DFT results

## K$_2$PuS$_3$ (C2/m)
r2SCAN+rVV10 results
energy separation between the spin-up and spin-down valence band maxima: 0.73 eV
opposite-spin conduction band edge above the CBM: 1.32 eV

## Bi$_{17}$W$_3$O$_{33}$ (P1)
r2SCAN+U results
energy separation between the spin-up and spin-down valence band maxima: 0.24 eV
opposite-spin conduction band edge above the CBM: 0.01 eV

## Eu$_2$InSbO$_7$ (Imma)
r2SCAN results
energy separation between the spin-up and spin-down valence band maxima: 0.20 eV
opposite-spin conduction band edge above the CBM: 2.69 eV

## Sc$_3$MoO$_7$ (C222$_1$)
r2SCAN+U results
energy separation between the spin-up and spin-down valence band maxima: 1.06 eV
opposite-spin conduction band edge above the CBM: 0.50 eV

## Cs$_3$CuCl$_5$ (I422)
r2SCAN+U+rVV10 results
energy separation between the spin-up and spin-down valence band maxima: 0.01 eV
opposite-spin conduction band edge above the CBM: 4.24 eV

## Rb$_3$YU$_2$Te$_6$ (C2/m)
r2SCAN+rVV10 results
energy separation between the spin-up and spin-down valence band maxima: 1.43 eV
opposite-spin conduction band edge above the CBM: 0.29 eV

## C$_6$H$_4$Cl$_2$CoN$_2$ (Pnma)
r2SCAN+rVV10 results
energy separation between the spin-up and spin-down valence band maxima: 0.28 eV
opposite-spin conduction band edge above the CBM: 0.53 eV

## K4MnRu4(CO3)8·8H2O (P-1)
r2SCAN+U+rVV10 results
energy separation between the spin-up and spin-down valence band maxima: 0.25 eV
opposite-spin conduction band edge above the CBM: 1.81 eV

## K$_2$FeGeTe$_4$ (I$\bar{4}$2m)
r2SCAN+rVV10 results
energy separation between the spin-up and spin-down valence band maxima: 0.32 eV
opposite-spin conduction band edge above the CBM: 0.25 eV

## MgZnMnSiO$_6$ (Cmce)
r2SCAN+U results
energy separation between the spin-up and spin-down valence band maxima: 0.09 eV
opposite-spin conduction band edge above the CBM: 1.56 eV

## Li$_7$NpS$_6$ (R3)
r2SCAN results
energy separation between the spin-up and spin-down valence band maxima: 0.51 eV
opposite-spin conduction band edge above the CBM: 0.92 eV

## CsBaUCl6 (P-31c)
r2SCAN+U results
energy separation between the spin-up and spin-down valence band maxima: 3.39 eV
opposite-spin conduction band edge above the CBM: 0.20 eV

## C$_{28}$H$_{32}$Br$_2$CuN$_8$O$_2$ (P$\bar{1}$)
r2SCAN+rVV10 results
energy separation between the spin-up and spin-down valence band maxima: 0.00 eV
opposite-spin conduction band edge above the CBM: 1.75 eV

## monoclinic K3S6UY2 (C2/m)
r2SCAN+rVV10 results
energy separation between the spin-up and spin-down valence band maxima: 2.61 eV
opposite-spin conduction band edge above the CBM: 0.17 eV

## Tl3CeY2S6 (C2/m)
r2SCAN+rVV10 results
energy separation between the spin-up and spin-down valence band maxima: 0.92 eV
opposite-spin conduction band edge above the CBM: 0.15 eV